| compound | space group | theory | result |
|---|---|---|---|
| CaCdAlSi2 | P3m1 | PBE | conventional cell volume 113.3 Å³; number of formula units Z 1; volume per atom 22.65 Å³ |
| FMoO$_{4}$Tm | P2$_{1}$/c | HSE06 | unit cell volume 378.0 Å³; number of formula units Z 4 |
| SrPdZn | P-6m2 | r2SCAN | cell volume V 71.92 Å³; number of atoms in the cell 3; volume per atom 23.97 Å³ |
| Co$_{2}$NiPd$_{2}$Si$_{10}$ | Immm | PBEsol | volume of the unit cell 413.7 Å³; number of atoms in the cell 30 |
| Cl$_{6}$CrInV | P312 | r2SCAN+U+rVV10 | unit-cell volume 235.3 Å³; number of atoms in the cell 9 |
| Al$_{2}$AuInP$_{4}$ | Pmm2 | PET-OMAD-S (machine-learned potential) | cell volume V (8 atoms) 172.6 Å³; volume per atom 21.58 Å³ |
| hexagonal WSi2 | P6422 | r2SCAN | volume of the unit cell (Z = 3) 120.2 Å³; volume per atom 13.35 Å³ |
| palladium(II) selenide (PdSe) | P4$_{2}$/m | r2SCAN | cell volume V (Z = 8) 320.8 Å³ |
| wurtzite-derived MoN$_{4}$Zn$_{3}$ | - | r2SCANh | unit-cell volume (16 atoms) 193.0 Å³ |
| AsBi$_{2}$Se$_{2}$ | C2/m | r2SCAN+rVV10 | cell volume (20 atoms) 555.6 Å³; volume per atom 27.78 Å³ |
| CrNbF6 | I4/mmm | PBE+U | unit cell volume 287.4 Å³; number of formula units Z 2 |
| Ag$_{2}$Se$_{4}$Te$_{3}$ | C2/c | r2SCAN+rVV10 | cell volume (36 atoms) 998.6 Å³ |
| Cu$_{2}$IrNi$_{2}$Ru | C2/m | PBEsol | unit cell volume 286.2 Å³; number of formula units Z 4 |
| AuPd | R$\bar{3}$m | PBEsol | unit-cell volume (hexagonal axes) 95.51 Å³; number of formula units Z 3 |
| C$_{8}$HfNb$_{2}$Ta$_{2}$V$_{2}$Zr | R3m | PBEsol | unit cell volume (hexagonal axes) 516.9 Å³; number of formula units Z 3; volume per atom 10.77 Å³ |
| Ge$_{4}$Se$_{14}$Y$_{5}$ | P1 | r2SCAN+rVV10 | unit-cell volume (Z = 2) 1124 Å³ |
| copper indium sulfide (CuInS$_{2}$) | P3m1 | PET-MAD-S 1.6 (machine-learned potential) | unit cell volume (Z = 1) 84.96 Å³ |
| Rb2HfF6 | Fm-3m | PBEsol | conventional cell volume (36 atoms) 678.0 Å³ |
| BaFe$_{2}$Ga$_{2}$O$_{12}$Sr$_{5}$ | Amm2 | r2SCAN+U | cell volume 622.2 Å³; number of atoms in the cell 44 |
| beta-tin-type indium antimonide | - | PET-MAD-S 1.6 (machine-learned potential) | unit-cell volume 110.2 Å³; number of atoms in the cell 4 |
| GaSb | I-4m2 | PBEsol | unit cell volume (4 atoms) 91.29 Å³; volume per atom 22.82 Å³ |
| Ag$_{2}$BePbS$_{4}$ | I$\bar{4}$2m | r2SCAN | volume of the unit cell (Z = 2) 349.3 Å³; volume per atom 21.83 Å³ |
| Co$_{4}$Fe$_{7}$Ga | P$\bar{1}$ | r2SCAN | unit cell volume (12 atoms) 139.8 Å³; volume per atom 11.65 Å³ |
| Li2MgPbSe3S | P1 | LDA | volume of the unit cell (Z = 1) 193.2 Å³; volume per atom 24.15 Å³ |
| CsS$_{2}$Sc | P$\bar{3}$m1 | OFR2 | unit cell volume 101.4 Å³; number of formula units Z 1 |
| Magnéli phase O$_{9}$V$_{5}$ | - | HSE06 | conventional cell volume 283.4 Å³; number of formula units Z 2 |
| CaS$_{2}$Sn | P4/mmm | PET-MAD-S 1.6+D3(BJ) (machine-learned potential) | unit cell volume 94.61 Å³; number of atoms in the cell 4 |
| LiNbO3-type PbZnO3 | R3c | r2SCAN | unit cell volume (hexagonal axes, 30 atoms) 366.3 Å³; volume per atom 12.21 Å³ |
| AlGaZn$_{2}$ | C2/m | PBEsol | cell volume V 123.3 Å³; number of formula units Z 2; volume per atom 15.42 Å³ |
| Sn8Ge7MoF48 | Fmmm | r2SCAN0 | unit-cell volume (256 atoms) 4659 Å³ |
| AlNiRu | Cmcm | PBEsol | volume of the conventional unit cell (Z = 4) 150.4 Å³ |
| MgLu2HfO6 | R3 | r2SCAN | cell volume (hexagonal axes) 372.5 Å³; number of atoms in the cell 30; volume per atom 12.42 Å³ |